| compound | symmetry | functional | result |
|---|---|---|---|
| AgAu6Al | P4/mmm | r²SCAN | interband contribution to ε2 at 3 eV 8.8; interband contribution to ε2 at 5 eV 4.5 |
| ScCu4Sn | F-43m | r²SCAN | interband contribution to ε2 at 3 eV 12; interband contribution to ε2 at 5 eV 7.7 |
| ThZn2 | P6/mmm | r²SCAN | interband contribution to ε2 at 0.5 eV 36; interband contribution to ε2 at 0.75 eV 32; interband contribution to ε2 at 1 eV 32; interband contribution to ε2 at 1.25 eV 28; interband contribution to ε2 at 1.5 eV 36; interband contribution to ε2 at 2 eV 30 |
| Sr2Ir4Sn3Sb | P-4m2 | r²SCAN | interband contribution to ε2 at 3 eV 9.0; interband contribution to ε2 at 5 eV 6.5 |
| NiTiTe2 | Cmce | r2SCAN+rVV10 | interband contribution to ε2 at 3 eV 12; interband contribution to ε2 at 5 eV 7.4 |
| Cu3SiO4 | I-42m | r²SCAN | interband contribution to ε2 at 0.5 eV 11; interband contribution to ε2 at 0.75 eV 5.1; interband contribution to ε2 at 1 eV 2.2; interband contribution to ε2 at 1.25 eV 2.0; interband contribution to ε2 at 1.5 eV 1.7 |
| Mg13Ga3 | Amm2 | r²SCAN | interband contribution to ε2 at 3 eV 4.6; interband contribution to ε2 at 5 eV 0.94 |
| Ca5Zn4Al | P4/mmm | r²SCAN | interband contribution to ε2 at 0.5 eV 42; interband contribution to ε2 at 0.75 eV 17; interband contribution to ε2 at 1 eV 8.2; interband contribution to ε2 at 1.25 eV 5.7; interband contribution to ε2 at 1.5 eV 5.1; interband contribution to ε2 at 2 eV 11 |